First-principles data

| Compound | Symmetry | lab value | Functional | Remark | Result |
|---|---|---|---|---|---|
| triclinic Al₁₇O₂₁N₃ | P1 | - | r²SCAN | signs depend on the cell's orientation | piezoelectric constant e11 -0.07 C m⁻²; piezoelectric constant e12 0.03 C m⁻²; piezoelectric constant e13 -0.06 C m⁻²; piezoelectric constant e14 -0.01 C m⁻²; piezoelectric constant e15 0.03 C m⁻²; piezoelectric constant e16 0.02 C m⁻² |
| SrCaHf2O6 | Pmc21 | - | r²SCAN | signs depend on the cell's orientation | piezoelectric constant e15 -0.18 C m⁻²; piezoelectric constant e24 -0.26 C m⁻²; piezoelectric constant e31 -0.25 C m⁻²; piezoelectric constant e32 0.09 C m⁻²; piezoelectric constant e33 0.10 C m⁻² |
| orthorhombic BaLaGa₃O₇ | Cmm2 | - | r²SCAN | signs depend on the cell's orientation | piezoelectric constant e15 -0.32 C m⁻²; piezoelectric constant e24 0.48 C m⁻²; piezoelectric constant e31 0.06 C m⁻²; piezoelectric constant e32 0.31 C m⁻²; piezoelectric constant e33 0.32 C m⁻² |
| monoclinic Cs₂CdV₂O₆Cl₂ | Cm | - | r²SCAN | signs depend on the cell's orientation | piezoelectric constant e11 0.30 C m⁻²; piezoelectric constant e12 -0.37 C m⁻²; piezoelectric constant e13 -0.11 C m⁻²; piezoelectric constant e15 -0.14 C m⁻²; piezoelectric constant e24 0.10 C m⁻²; piezoelectric constant e26 0.02 C m⁻² |
| tetragonal HfZrON₂ | I4mm | - | r²SCAN | signs depend on the cell's orientation | piezoelectric constant e15 0.01 C m⁻²; piezoelectric constant e31 0.03 C m⁻²; piezoelectric constant e33 0.06 C m⁻² |
| monoclinic NiCoP₂O₇ (nickel cobalt pyrophosphate) | C2 | - | r2SCAN+U and HSE06 | signs depend on the cell's orientation | piezoelectric constant e34 -0.24 C m⁻²; piezoelectric constant e36 -0.50 C m⁻² |
| CdAlSbS | R3m | - | r2SCAN+rVV10 and r2SCAN | signs depend on the cell's orientation | piezoelectric constant e15 0.06 C m⁻²; piezoelectric constant e22 0.04 C m⁻²; piezoelectric constant e31 -0.15 C m⁻²; piezoelectric constant e33 -0.39 C m⁻² |
| monoclinic Ba₂NbF₈ | Cm | - | r2SCAN and HSE06 | signs depend on the cell's orientation | piezoelectric constant e11 0.08 C m⁻²; piezoelectric constant e12 0.16 C m⁻²; piezoelectric constant e13 0.34 C m⁻²; piezoelectric constant e15 -0.03 C m⁻²; piezoelectric constant e24 -0.05 C m⁻²; piezoelectric constant e26 0.16 C m⁻² |
| HgCd3Se4 | Pmn21 | - | r2SCAN+rVV10 and r2SCAN | signs depend on the cell's orientation | piezoelectric constant e15 0.17 C m⁻²; piezoelectric constant e24 0.16 C m⁻²; piezoelectric constant e31 0.21 C m⁻²; piezoelectric constant e32 0.21 C m⁻²; piezoelectric constant e33 -0.33 C m⁻² |
| rhombohedral CdS (cadmium sulphide) | R3m | - | r2SCAN+rVV10 and r2SCAN | signs depend on the cell's orientation | piezoelectric constant e15 -0.21 C m⁻²; piezoelectric constant e22 -0.14 C m⁻²; piezoelectric constant e31 -0.23 C m⁻²; piezoelectric constant e33 0.45 C m⁻² |
| monoclinic Ag₂CdSiSe₃S | Cm | - | r2SCAN+rVV10 and r2SCAN | signs depend on the cell's orientation | piezoelectric constant e31 -0.22 C m⁻²; piezoelectric constant e32 0.28 C m⁻²; piezoelectric constant e33 0.02 C m⁻²; piezoelectric constant e35 -0.01 C m⁻² |
| Mn3SiS2F6 | C2 | - | r2SCAN+U and HSE06 | signs depend on the cell's orientation | piezoelectric constant e34 -0.20 C m⁻²; piezoelectric constant e36 0.10 C m⁻² |
| paratellurite (tellurium dioxide) | - | piezoelectric coefficient e14 = 0.22 C/m² (paratellurite, single crystal) | r²SCAN | signs depend on the cell's orientation | piezoelectric constant e14 0.25 C m⁻² |
| hexagonal Dy₃BeCrS₇ | P6₃ | - | r2SCAN and HSE06 | signs depend on the cell's orientation | piezoelectric constant e14 -0.05 C m⁻²; piezoelectric constant e15 0.27 C m⁻²; piezoelectric constant e31 -0.04 C m⁻²; piezoelectric constant e33 -0.72 C m⁻² |
| monoclinic LiScP₂O₇ (lithium scandium pyrophosphate) | P2₁ | - | r²SCAN | signs depend on the cell's orientation | piezoelectric constant e34 0.08 C m⁻²; piezoelectric constant e36 -0.08 C m⁻² |
| NaSnP | P63mc | - | r2SCAN+rVV10 and r2SCAN | signs depend on the cell's orientation | piezoelectric constant e15 -0.26 C m⁻²; piezoelectric constant e31 -0.26 C m⁻²; piezoelectric constant e33 -0.15 C m⁻² |
| tetragonal AgMg₂GaTe₄ | I4̄2m | - | r2SCAN+rVV10 and r2SCAN | signs depend on the cell's orientation | piezoelectric constant e14 -0.11 C m⁻²; piezoelectric constant e36 -0.06 C m⁻² |
| monoclinic CaGe₂VO₇ | C2 | - | r2SCAN+U and HSE06 | signs depend on the cell's orientation | piezoelectric constant e34 -1.36 C m⁻²; piezoelectric constant e36 0.29 C m⁻² |
| Ag2MgSiSe3S | Cm | - | r²SCAN | signs depend on the cell's orientation | piezoelectric constant e31 -0.27 C m⁻²; piezoelectric constant e32 0.32 C m⁻²; piezoelectric constant e33 0.04 C m⁻²; piezoelectric constant e35 0.01 C m⁻² |
| tetragonal Al₂CTe | I4̄2d | - | r²SCAN | signs depend on the cell's orientation | piezoelectric constant e14 0.14 C m⁻²; piezoelectric constant e36 0.28 C m⁻² |
| InAl3N4 | Cm | - | r²SCAN | signs depend on the cell's orientation | piezoelectric constant e31 0.68 C m⁻²; piezoelectric constant e32 -0.42 C m⁻²; piezoelectric constant e33 -0.08 C m⁻²; piezoelectric constant e35 0.03 C m⁻² |
| orthorhombic Ca₂Ru₂O₇ | Ima2 | - | r2SCAN and HSE06 | signs depend on the cell's orientation | piezoelectric constant e15 0.34 C m⁻²; piezoelectric constant e24 0.13 C m⁻²; piezoelectric constant e31 0.34 C m⁻²; piezoelectric constant e32 -0.05 C m⁻²; piezoelectric constant e33 0.57 C m⁻² |
| tetragonal AgSiBO₄ | I4̄ | - | r²SCAN | signs depend on the cell's orientation | piezoelectric constant e14 -0.01 C m⁻²; piezoelectric constant e15 -0.05 C m⁻²; piezoelectric constant e31 0.09 C m⁻²; piezoelectric constant e36 -0.30 C m⁻² |
| tetragonal ordered Mg₀.₂Cd₀.₈O | I4̄ | - | r²SCAN | signs depend on the cell's orientation | piezoelectric constant e14 0.72 C m⁻²; piezoelectric constant e15 0.53 C m⁻²; piezoelectric constant e31 0.52 C m⁻²; piezoelectric constant e36 0.69 C m⁻² |